Simulation summary

Formula & Space group & Method & Result & expt. \\
\hline
AlYSi & #63 & r2SCAN meta-GGA & lowest principal value of ρ$_e$-ph at 300 K from the r2SCAN functional 11.38 μΩ·cm; resistivity anisotropy ρ$_{max}$/ρ$_{min}$ (r2SCAN) 2.61; phonon contribution to the resistivity at 77 K (Ziman formula, r2SCAN meta-GGA) 1.64 μΩ·cm; r2SCAN phonon-limited TCR at 300 K 0.392 % per K; Drude relaxation time at 300 K (r2SCAN) 16.6 fs; r2SCAN plasma frequency 4.33 eV & - \\
Mg2Rh3Al2 & I4/mmm & r2SCAN meta-GGA & lowest principal value of ρ$_e$-ph at 300 K from the r2SCAN functional 2.97 μΩ·cm; resistivity anisotropy ρ$_{max}$/ρ$_{min}$ (r2SCAN) 1.21; phonon contribution to the resistivity at 77 K (Ziman formula, r2SCAN meta-GGA) 0.33 μΩ·cm; r2SCAN phonon-limited TCR at 300 K 0.40 % per K; Drude scattering time τ at 300 K 70.0 fs; r2SCAN plasma frequency 4.71 eV & - \\
CuScP$_2$ & #11 & r2SCAN meta-GGA & lowest principal value of ρ$_e$-ph at 300 K from the r2SCAN functional 23.38 μΩ·cm; resistivity anisotropy ρ$_{max}$/ρ$_{min}$ (r2SCAN) 6.62; phonon contribution to the resistivity at 77 K (Ziman formula, r2SCAN meta-GGA) 3.89 μΩ·cm; temperature coefficient of the phonon-limited resistivity at 300 K 0.388 % per K; Drude relaxation time at 300 K (r2SCAN) 13.3 fs; r2SCAN plasma frequency 3.16 eV & - \\
ZnBePt$_2$ & #123 & r2SCAN meta-GGA & lowest principal value of ρ$_e$-ph at 300 K from the r2SCAN functional 3.32 μΩ·cm; resistivity anisotropy ρ$_{max}$/ρ$_{min}$ (r2SCAN) 1.33; phonon contribution to the electrical resistivity at 77 K (Ziman formula) 0.66 μΩ·cm; r2SCAN phonon-limited TCR at 300 K 0.376 % per K; Drude relaxation time at 300 K (r2SCAN) 20.6 fs; r2SCAN plasma frequency 7.73 eV & - \\
Co$_2$RbAs$_2$ & #139 & r2SCAN meta-GGA & lowest principal value of ρ$_e$-ph at 300 K from the r2SCAN functional 16.49 μΩ·cm; resistivity anisotropy ρ$_{max}$/ρ$_{min}$ (r2SCAN) 8.07; phonon contribution to the resistivity at 77 K (Ziman formula, r2SCAN meta-GGA) 3.55 μΩ·cm; r2SCAN phonon-limited TCR at 300 K 0.366 % per K; Drude scattering time τ at 300 K 22.0 fs; r2SCAN plasma frequency 3.09 eV & - \\
ZnPt$_2$Li & #225 & r2SCAN meta-GGA & lowest principal value of ρ$_e$-ph at 300 K from the r2SCAN functional 4.23 μΩ·cm; resistivity anisotropy ρ$_{max}$/ρ$_{min}$ (r2SCAN) 1; phonon contribution to the resistivity at 77 K (Ziman formula, r2SCAN meta-GGA) 0.82 μΩ·cm; r2SCAN phonon-limited TCR at 300 K 0.36 % per K; Drude scattering time τ at 300 K 24.1 fs; r2SCAN plasma frequency 6.94 eV & - \\
IrCaH$_3$ & #221 & r2SCAN meta-GGA & lowest principal value of ρ$_e$-ph at 300 K from the r2SCAN functional 2.25 μΩ·cm; resistivity anisotropy ρ$_{max}$/ρ$_{min}$ (r2SCAN) 1; phonon contribution to the electrical resistivity at 77 K (Ziman formula) 0.25 μΩ·cm; r2SCAN phonon-limited TCR at 300 K 0.64 % per K; Drude relaxation time at 300 K (r2SCAN) 43.2 fs; r2SCAN plasma frequency 7.10 eV & - \\
CuYP$_2$ & #11 & r2SCAN meta-GGA & lowest principal value of ρ$_e$-ph at 300 K from the r2SCAN functional 17.70 μΩ·cm; resistivity anisotropy ρ$_{max}$/ρ$_{min}$ (r2SCAN) 10.49; phonon contribution to the resistivity at 77 K (Ziman formula, r2SCAN meta-GGA) 3.62 μΩ·cm; temperature coefficient of the phonon-limited resistivity at 300 K 0.384 % per K; Drude relaxation time at 300 K (r2SCAN) 20.6 fs; r2SCAN plasma frequency 2.76 eV & - \\
Pt2CdZn & P4/mmm & r2SCAN meta-GGA & lowest principal value of ρ$_e$-ph at 300 K from the r2SCAN functional 2.74 μΩ·cm; resistivity anisotropy ρ$_{max}$/ρ$_{min}$ (r2SCAN) 1.43; phonon contribution to the electrical resistivity at 77 K (Ziman formula) 0.68 μΩ·cm; r2SCAN phonon-limited TCR at 300 K 0.347 % per K; Drude relaxation time at 300 K (r2SCAN) 27.7 fs; r2SCAN plasma frequency 7.18 eV & - \\
BiNiZr & #216 & r2SCAN meta-GGA & lowest principal value of ρ$_e$-ph at 300 K from the r2SCAN functional 51.97 μΩ·cm & - \\
perovskite NiLiH$_3$ & - & r2SCAN meta-GGA & lowest principal value of ρ$_e$-ph at 300 K from the r2SCAN functional 3.60 μΩ·cm & - \\
Cu3Au-type InMg$_3$ & - & r2SCAN meta-GGA & lowest principal value of ρ$_e$-ph at 300 K from the r2SCAN functional 6.16 μΩ·cm & - \\
GaCuCa & #44 & r2SCAN meta-GGA & lowest principal value of ρ$_e$-ph at 300 K from the r2SCAN functional 16.67 μΩ·cm; resistivity anisotropy ρ$_{max}$/ρ$_{min}$ (r2SCAN) 2.72; phonon contribution to the resistivity at 77 K (Ziman formula, r2SCAN meta-GGA) 4.21 μΩ·cm; r2SCAN phonon-limited TCR at 300 K 0.355 % per K; Drude relaxation time at 300 K (r2SCAN) 11.8 fs; r2SCAN plasma frequency 4.14 eV & - \\
Y4P3Se & Pm-3m & r2SCAN meta-GGA & lowest principal value of ρ$_e$-ph at 300 K from the r2SCAN functional 17.73 μΩ·cm; resistivity anisotropy ρ$_{max}$/ρ$_{min}$ (r2SCAN) 1; phonon contribution to the resistivity at 77 K (Ziman formula, r2SCAN meta-GGA) 2.07 μΩ·cm; r2SCAN phonon-limited TCR at 300 K 0.383 % per K; Drude relaxation time at 300 K (r2SCAN) 18.6 fs; r2SCAN plasma frequency 3.86 eV & - \\
InAuLi$_2$ & #216 & r2SCAN meta-GGA & lowest principal value of ρ$_e$-ph at 300 K from the r2SCAN functional 9.13 μΩ·cm; resistivity anisotropy ρ$_{max}$/ρ$_{min}$ (r2SCAN) 1; phonon contribution to the resistivity at 77 K (Ziman formula, r2SCAN meta-GGA) 1.71 μΩ·cm; r2SCAN phonon-limited TCR at 300 K 0.361 % per K; Drude relaxation time at 300 K (r2SCAN) 9.3 fs; r2SCAN plasma frequency 7.58 eV & - \\
AcNiSi3 & I4mm & r2SCAN meta-GGA & lowest principal value of ρ$_e$-ph at 300 K from the r2SCAN functional 10.45 μΩ·cm; resistivity anisotropy ρ$_{max}$/ρ$_{min}$ (r2SCAN) 4.33; phonon contribution to the resistivity at 77 K (Ziman formula, r2SCAN meta-GGA) 1.55 μΩ·cm; r2SCAN phonon-limited TCR at 300 K 0.393 % per K; Drude relaxation time at 300 K (r2SCAN) 15.9 fs; r2SCAN plasma frequency 4.68 eV & - \\
BeThSi & #187 & r2SCAN meta-GGA & lowest principal value of ρ$_e$-ph at 300 K from the r2SCAN functional 11.66 μΩ·cm; resistivity anisotropy ρ$_{max}$/ρ$_{min}$ (r2SCAN) 1.37; phonon contribution to the resistivity at 77 K (Ziman formula, r2SCAN meta-GGA) 1.51 μΩ·cm; r2SCAN phonon-limited TCR at 300 K 0.41 % per K; Drude relaxation time at 300 K (r2SCAN) 42.1 fs; r2SCAN plasma frequency 3.01 eV & - \\
Ir$_2$KP$_2$ & #139 & r2SCAN meta-GGA & lowest principal value of ρ$_e$-ph at 300 K from the r2SCAN functional 15.53 μΩ·cm; resistivity anisotropy ρ$_{max}$/ρ$_{min}$ (r2SCAN) 10.22; phonon contribution to the resistivity at 77 K (Ziman formula, r2SCAN meta-GGA) 3.09 μΩ·cm; r2SCAN phonon-limited TCR at 300 K 0.38 % per K; Drude scattering time τ at 300 K 17.6 fs; r2SCAN plasma frequency 3.54 eV & - \\
AlNbTi & #194 & r2SCAN meta-GGA & lowest principal value of ρ$_e$-ph at 300 K from the r2SCAN functional 21.25 μΩ·cm; resistivity anisotropy ρ$_{max}$/ρ$_{min}$ (r2SCAN) 1.55; phonon contribution to the resistivity at 77 K (Ziman formula, r2SCAN meta-GGA) 3.17 μΩ·cm; r2SCAN phonon-limited TCR at 300 K 0.382 % per K; Drude relaxation time at 300 K (r2SCAN) 17.1 fs; r2SCAN plasma frequency 3.21 eV & - \\
BiSc$_2$As & #194 & r2SCAN meta-GGA & lowest principal value of ρ$_e$-ph at 300 K from the r2SCAN functional 24.00 μΩ·cm; resistivity anisotropy ρ$_{max}$/ρ$_{min}$ (r2SCAN) 1.79; phonon contribution to the resistivity at 77 K (Ziman formula, r2SCAN meta-GGA) 3.86 μΩ·cm; r2SCAN phonon-limited TCR at 300 K 0.37 % per K; Drude relaxation time at 300 K (r2SCAN) 24.2 fs; r2SCAN plasma frequency 2.68 eV & - \\
In$_2$YLi & #63 & r2SCAN meta-GGA & lowest principal value of ρ$_e$-ph at 300 K from the r2SCAN functional 20.29 μΩ·cm; resistivity anisotropy ρ$_{max}$/ρ$_{min}$ (r2SCAN) 1.56; phonon contribution to the resistivity at 77 K (Ziman formula, r2SCAN meta-GGA) 4.58 μΩ·cm; r2SCAN phonon-limited TCR at 300 K 0.353 % per K; Drude relaxation time at 300 K (r2SCAN) 13.5 fs; r2SCAN plasma frequency 3.82 eV & - \\
PdMgY & #189 & r2SCAN meta-GGA & lowest principal value of ρ$_e$-ph at 300 K from the r2SCAN functional 36.30 μΩ·cm & - \\
ordered PdCd$_{0.5}$Zn$_{0.5}$ & #123 & r2SCAN meta-GGA & lowest principal value of ρ$_e$-ph at 300 K from the r2SCAN functional 2.59 μΩ·cm; resistivity anisotropy ρ$_{max}$/ρ$_{min}$ (r2SCAN) 1.73; phonon contribution to the resistivity at 77 K (Ziman formula, r2SCAN meta-GGA) 0.67 μΩ·cm; r2SCAN phonon-limited TCR at 300 K 0.35 % per K; Drude scattering time τ at 300 K 26.9 fs; r2SCAN plasma frequency 7.10 eV & - \\
C49-titanium disilicide & - & r2SCAN meta-GGA & lowest principal value of ρ$_e$-ph at 300 K from the r2SCAN functional 13.06 μΩ·cm; resistivity anisotropy ρ$_{max}$/ρ$_{min}$ (r2SCAN) 2.86; phonon contribution to the electrical resistivity at 77 K (Ziman formula) 1.02 μΩ·cm; r2SCAN phonon-limited TCR at 300 K 0.438 % per K; Drude relaxation time at 300 K (r2SCAN) 26.0 fs; r2SCAN plasma frequency 3.32 eV & TiSi2 (Fddd): plasma energy = 4.2 eV (optical) \\
LiPt2Hg & P4/mmm & r2SCAN meta-GGA & lowest principal value of ρ$_e$-ph at 300 K from the r2SCAN functional 7.42 μΩ·cm; resistivity anisotropy ρ$_{max}$/ρ$_{min}$ (r2SCAN) 1.07; phonon contribution to the resistivity at 77 K (Ziman formula, r2SCAN meta-GGA) 1.60 μΩ·cm; r2SCAN phonon-limited TCR at 300 K 0.347 % per K; Drude relaxation time at 300 K (r2SCAN) 12.7 fs; r2SCAN plasma frequency 7.05 eV & - \\
Be$_2$Ni$_6$H$_3$ & #123 & r2SCAN meta-GGA & lowest principal value of ρ$_e$-ph at 300 K from the r2SCAN functional 6.88 μΩ·cm; resistivity anisotropy ρ$_{max}$/ρ$_{min}$ (r2SCAN) 1.43; phonon contribution to the electrical resistivity at 77 K (Ziman formula) 0.66 μΩ·cm; r2SCAN phonon-limited TCR at 300 K 0.501 % per K; Drude relaxation time at 300 K (r2SCAN) 26.9 fs; r2SCAN plasma frequency 4.87 eV & - \\
Mo$_2$VP$_3$ & #189 & r2SCAN meta-GGA & lowest principal value of ρ$_e$-ph at 300 K from the r2SCAN functional 15.94 μΩ·cm; resistivity anisotropy ρ$_{max}$/ρ$_{min}$ (r2SCAN) 1.6; phonon contribution to the resistivity at 77 K (Ziman formula, r2SCAN meta-GGA) 1.73 μΩ·cm; temperature coefficient of the phonon-limited resistivity at 300 K 0.42 % per K; Drude relaxation time at 300 K (r2SCAN) 13.4 fs; r2SCAN plasma frequency 4.15 eV & - \\
Pd$_2$RhScH$_2$ & #5 & r2SCAN meta-GGA & lowest principal value of ρ$_e$-ph at 300 K from the r2SCAN functional 15.08 μΩ·cm; resistivity anisotropy ρ$_{max}$/ρ$_{min}$ (r2SCAN) 1.42; phonon contribution to the resistivity at 77 K (Ziman formula, r2SCAN meta-GGA) 2.69 μΩ·cm; temperature coefficient of the phonon-limited resistivity at 300 K 0.42 % per K; Drude relaxation time at 300 K (r2SCAN) 21.0 fs; r2SCAN plasma frequency 3.53 eV & - \\
Co$_2$LiSi & #225 & r2SCAN meta-GGA & lowest principal value of ρ$_e$-ph at 300 K from the r2SCAN functional 3.65 μΩ·cm; resistivity anisotropy ρ$_{max}$/ρ$_{min}$ (r2SCAN) 1; phonon contribution to the resistivity at 77 K (Ziman formula, r2SCAN meta-GGA) 0.30 μΩ·cm; r2SCAN phonon-limited TCR at 300 K 0.415 % per K; Drude relaxation time at 300 K (r2SCAN) 40.9 fs; r2SCAN plasma frequency 5.72 eV & - \\
Li3MgPb4 & Im-3m & r2SCAN meta-GGA & lowest principal value of ρ$_e$-ph at 300 K from the r2SCAN functional 16.60 μΩ·cm; resistivity anisotropy ρ$_{max}$/ρ$_{min}$ (r2SCAN) 1; phonon contribution to the resistivity at 77 K (Ziman formula, r2SCAN meta-GGA) 3.91 μΩ·cm; r2SCAN phonon-limited TCR at 300 K 0.339 % per K; Drude relaxation time at 300 K (r2SCAN) 3.8 fs; r2SCAN plasma frequency 8.79 eV & - \\
PbAgBa & #187 & r2SCAN meta-GGA & lowest principal value of ρ$_e$-ph at 300 K from the r2SCAN functional 53.29 μΩ·cm & - \\
Cd$_2$Pd$_2$Sr & #139 & r2SCAN meta-GGA & lowest principal value of ρ$_e$-ph at 300 K from the r2SCAN functional 7.57 μΩ·cm; resistivity anisotropy ρ$_{max}$/ρ$_{min}$ (r2SCAN) 1.47; phonon contribution to the resistivity at 77 K (Ziman formula, r2SCAN meta-GGA) 1.74 μΩ·cm; r2SCAN phonon-limited TCR at 300 K 0.34 % per K; Drude scattering time τ at 300 K 23.5 fs; r2SCAN plasma frequency 4.96 eV & - \\